Simulation summary

At the PBEsol level, AlTiBr5Cl [P1, no. 1] (remark: doubtful: the cells may differ in a second way, such as a distortion that only some of them made, so their differences needn't come from the stated change) shows a TiAlBr6–TiAlCl6 mixing energy (R-3 endmembers as reference) of 5.485 meV atom⁻¹.